Task: estimate the r²SCAN result for the (11-20) surface of HfZrAu2Ga2 (space group P-6m2) (remark: on (11−20), N next to Zr, H to Hf and Zr).
Answer: r2SCAN final-state (FS) energy of NH3 split into neighbouring adsorbates -1.76 eV

Q: What does r²SCAN give for LiSc4Al3 (space group R-3m)?
A: The ΔH_f is -0.37 eV per atom.

Task: estimate the r²SCAN with HSE06 band edges result for a HfN/c-BN (110) Schottky contact (remark: this method failed its lab check).
Answer: Schottky barrier height for electrons 4.23 eV and Schottky barrier height for holes 1.56 eV

Task: estimate the HSE result for B2CS (space group I-42d).
Answer: calculated energy band gap 2.22 eV

Q: What does r²SCAN+rVV10 give for Au3ZrTe4 (space group P-43m)?
A: The intensity reflection coefficient at 450 nm is 35 %, the intensity reflection coefficient at 550 nm is 40 %, the intensity reflection coefficient at 633 nm is 35 % and the intensity reflection coefficient at 650 nm is 33 %.

Task: estimate the r²SCAN+D3(BJ) result for a sheet of Ta2W2MoS10 (space group Cm) (2 layers).
Answer: cleaving energy 0.49 J m-2

Task: estimate the r²SCAN+U result for CuVO3F (space group P-1).
Answer: mean local plus induced spin moment per Cu atom 1 μB

Q: What does r²SCAN+U give for Sr3Fe2IrO9 (space group P-3m1)?
A: The CBM effective mass is 1.50 m_0.

Task: estimate the r²SCAN result for Bi2HfF11 (space group Ibam).
Answer: reflection dip wavelength λ_dip 550 nm and reflectance at the dip 3 %

Q: What does DD-r²SCANH+SOC give for LuCuO2 (space group P63/mmc)?
A: The calculated energy band gap is 4.50 eV.

Task: estimate the r²SCAN result for Li2PtSi3 (space group P63/mmc).
Answer: ΔH_f -0.53 eV per atom

Task: estimate the r²SCAN result for SrLaNi2Ge4 (space group Amm2).
Answer: PDOS(E_F) of strontium 4d orbitals per eV per atom of Sr 0.28, PDOS(E_F) of lanthanum 5d orbitals per eV per atom of La 0.48, PDOS(E_F) of lanthanum 4f orbitals per eV per atom of La 0.079, PDOS(E_F) of nickel 3d orbitals per eV per atom of Ni 0.55, PDOS(E_F) of germanium 4s orbitals per eV per atom of Ge 0.046 and PDOS(E_F) of germanium 4p orbitals per eV per atom of Ge 0.28

Task: estimate the GGA-PBEsol result for the (100) surface of ZrV2B2 (space group I4/mmm) (5.1 Å film).
Answer: net magnetic moment μ 0.24 μB/atom

Task: estimate the PBE0 result for Ba3NiSb2O9 (space group P63mc).
Answer: calculated energy band gap 3.26 eV

Task: estimate the GGA-PBEsol result for the point defect Va_Ir⁰ (site 2 of 4) in V2FeIr9 (space group P4/mmm) (48-atom cell) (remark: not the ground state).
Answer: average outward displacement of the defect's nearest neighbors -0.025 Å and maximum host-atom displacement 0.034 Å

Task: estimate the r²SCAN+rVV10 result for ZrH2Cl6 (space group C2/c).
Answer: DOS effective mass m_d* of the conduction band 9.7 m_0, conduction band effective density of states N_c at 300 K 7.6e+20 cm⁻³, energy separation to the next conduction band 0.00 eV, hole mass 3.1 m_0, effective hole mass for density of states calculations 4.1 m_0 and N_v at 300 K 2.1e+20 cm⁻³